Simulation summary

With r²SCAN, we obtain for ScZrCu (space group C2/m) an atomic volume of 19.4 Å³/atom.